Calculated properties

Formula  Space group  Method  Remark  Total magnetic moment [μB per formula unit]
TiFe3Al2  P4/mmm  HISS  another spin order may be lower  2.37
intermetallic EuPb$_{3}$  #221  LDA  not the ground state  6.95
Co2BS4  Fd-3m  PBE  -  0.00
Fe$_{7}$C$_{3}$ (iron carbide)  #62  r2SCAN+rVV10  -  14.9
B1 chromium mononitride  -  AM05  other calculations of this phase find no net moment  2.40
Fe$_{2}$HgF$_{6}$ (iron mercury fluoride)  #136  PBE+U  -  0.00
Ba$_{16}$ThSn$_{15}$O$_{48}$ (barium thorium tin oxide)  #225  B3LYP  -  0.00
intermetallic Y$_{3}$Bi  #86  r2SCAN+rVV10  -  0.00
ZrTaFe$_{2}$Ir$_{2}$Ga$_{2}$  #115  PBEsol  another spin order may be lower  1.02
BaNbMnAs$_{2}$ (barium niobium manganese arsenide)  #119  PBEsol  another spin order may be lower  1.97
Ce$_{2}$Ag$_{2}$O$_{2}$TeS  #74  SOGGA  another spin order may be lower  1.98
MnFe2Ni3  P4/mmm  PBEsol  another spin order may be lower  7.72